Computed values

CsAc2CuSe4 (Cmcm), compare: mixture by PBE → V_atom (PBE) 33.09 Å³ per atom, PBE formation energy -1.574 eV per atom
CoP2 (cobalt diphosphide) (Pnnm), compare: structure by PBE → V_atom (PBE) 13.11 Å³ per atom, PBE formation energy -0.534 eV per atom
LiAl(SO4)2 (lithium aluminum sulfate) (P-4), compare: mixture by PBE → V_atom (PBE) 15.62 Å³ per atom, PBE formation energy -1.817 eV per atom
LiNiPO4·3H2O (P3), compare: mixture by PBE → V_atom (PBE) 8.41 Å³ per atom, PBE formation energy -1.347 eV per atom, maximum atomic magnetic moment (PBE) 1.62 μ_B
CoH3TeO6 (P6_3), compare: mixture by PBE → V_atom (PBE) 9.80 Å³ per atom, PBE formation energy -0.932 eV per atom